Computed values

Sr3Fe2SnO9 (P-3m1)
functional: r²SCAN+U
Fermi-level density of states g(EF) in the presence of SOC: 0.10 per eV per atom